DFT results

## Pd15Cu4In [P4/mmm, no. 123]
r²SCAN results
nearest-neighbour Pd–Cu distance: 2.70 Å
Pd–Pd nearest-neighbor distance: 2.70 Å
nearest-neighbour Pd–In distance: 2.75 Å

## KBePO4 [Pna2_1, no. 33]
r²SCAN results
elastic tensor component C11: 74.1 GPa
elastic tensor component C12: 37.5 GPa
elastic tensor component C13: 48.7 GPa
elastic tensor component C22: 128 GPa
elastic tensor component C23: 29.0 GPa
elastic tensor component C33: 143 GPa